- CdAlSbSe [R3m]: PET-OMat-S (machine-learned potential) unit cell volume (hexagonal axes, Z = 3) 359.1 Å³
- K2Ni3F8 [C2/m]: r2SCAN+U volume of the unit cell 385.3 Å³, number of atoms in the cell 26
- Er5Mg24 [I-43m, No. 217]: r²SCAN cell volume V (58 atoms) 1401 Å³, volume per atom 24.15 Å³
- PbSi2N4 [I-42d, No. 122]: r²SCAN unit-cell volume (28 atoms) 328.5 Å³
- AuAlS2 [Ibam, No. 72]: rev-vdW-DF2 cell volume (16 atoms) 342.1 Å³
- Ti4SiN3 [P63/mmc, No. 194]: PET-OMat-S (machine-learned potential) unit cell volume 176.0 Å³, number of atoms in the cell 16
- LiCuGe [Amm2, No. 38]: r²SCAN conventional cell volume (18 atoms) 250.0 Å³
- La2YAlO6 [P4/mmm]: GGA-PBE cell volume 136.7 Å³, number of formula units Z 1, volume per atom 13.67 Å³